{"compound": "tetragonal MnFr2Cl4", "space_group": "I4/mmm, no. 139", "method": "r2SCAN + SOC", "magnetocrystalline anisotropy energy per unit volume [MJ/m³]": 0.023, "magnetic anisotropy energy (MAE) [meV per magnetic atom]": 0.032}
{"compound": "orthorhombic CrAgF4", "space_group": "Cmmm, no. 65", "method": "r2SCAN + SOC", "magnetocrystalline anisotropy energy per unit volume [MJ/m³]": 0.10, "magnetic anisotropy energy (MAE) [meV per magnetic atom]": 0.054, "anisotropy field Ba [T]": 0.62, "hardness parameter κ": 0.87, "theoretical maximum energy product [kJ/m³]": 34, "spin part of the magnetisation [T]": 0.41}
{"compound": "trigonal Cr2MnBaO8", "space_group": "P-3m1, no. 164", "method": "r2SCAN + SOC", "magnetocrystalline anisotropy energy per unit volume [MJ/m³]": -0.067, "magnetic anisotropy energy (MAE) [meV per magnetic atom]": -0.079, "spin part of the magnetisation [T]": 0.31}
{"compound": "SrCaVF6", "space_group": "P-31c", "method": "r2SCAN + SOC", "magnetocrystalline anisotropy energy per unit volume [MJ/m³]": 0.016, "spin part of the magnetisation [T]": 0.25}